## PdHoGe (Imm2, No. 44)
r2SCAN results
Ho 5d electron count per atom (filled states): 2.1
centroid of the occupied Ho 5d PDOS (EF = 0): -2.75 eV
Pd 4d electron count per atom (filled states): 9.2
centroid of the occupied Pd 4d PDOS (EF = 0): -3.59 eV
Ge 4s electron count per atom (filled states): 1.3
centroid of the occupied Ge 4s PDOS (EF = 0): -8.96 eV

## Pd6Mg3Sc (P21/m, No. 11)
r2SCAN results
Sc 3d electron count per atom (filled states): 1.7
centroid of the occupied Sc 3d PDOS (EF = 0): -2.72 eV
Pd 4d electron count per atom (filled states): 9.5
centroid of the occupied Pd 4d PDOS (EF = 0): -3.07 eV

## NbSeBr3 (P2/c, No. 13)
r²SCAN+rVV10 results
Nb 4d electron count per atom (filled states): 3.9
Se 4p electron count per atom (filled states): 4.0
VBM-referenced center of mass of the occupied Se 4p partial DOS: -3.47 eV
Br 4p electron count per atom (filled states): 5.3
VBM-referenced center of mass of the occupied Br 4p partial DOS: -2.95 eV

## WTaCoO6 (P42nm, No. 102)
r²SCAN+U results
Co 3d electron count per atom (filled states): 7.2
VBM-referenced center of mass of the occupied Co 3d partial DOS: -3.22 eV
Ta 5d electron count per atom (filled states): 2.3
VBM-referenced center of mass of the occupied Ta 5d partial DOS: -5.47 eV
W 5d electron count per atom (filled states): 3.2
VBM-referenced center of mass of the occupied W 5d partial DOS: -4.82 eV

## AlPtCe (Pnma, No. 62)
r2SCAN results
Ce 5d electron count per atom (filled states): 2.2
centroid of the occupied Ce 5d PDOS (EF = 0): -2.75 eV
Ce 4f electron count per atom (filled states): 1.2
centroid of the occupied Ce 4f PDOS (EF = 0): -0.32 eV
Pt 5d electron count per atom (filled states): 8.9
centroid of the occupied Pt 5d PDOS (EF = 0): -3.87 eV

## PtIrB (Fdd2, No. 43)
r2SCAN results
Ir 5d electron count per atom (filled states): 7.8
centroid of the occupied Ir 5d PDOS (EF = 0): -3.80 eV
Pt 5d electron count per atom (filled states): 8.9
centroid of the occupied Pt 5d PDOS (EF = 0): -3.61 eV
B 2p electron count per atom (filled states): 2.5
centroid of the occupied B 2p PDOS (EF = 0): -5.51 eV

## RbVP2S7 (C2)
r²SCAN+rVV10 results
Rb 4p electron count per atom (filled states): 6.0
VBM-referenced center of mass of the occupied Rb 4p partial DOS: -10.72 eV
V 3d electron count per atom (filled states): 3.6
VBM-referenced center of mass of the occupied V 3d partial DOS: -1.74 eV
P 3p electron count per atom (filled states): 2.8
S 3p electron count per atom (filled states): 4.6

## InSc4GeC2 (P-6m2, No. 187)
r2SCAN results
Sc 3d electron count per atom (filled states): 1.7
In 5s electron count per atom (filled states): 1.3
centroid of the occupied In 5s PDOS (EF = 0): -4.85 eV
In 5p electron count per atom (filled states): 2.3
centroid of the occupied In 5p PDOS (EF = 0): -1.89 eV
Ge 4s electron count per atom (filled states): 1.6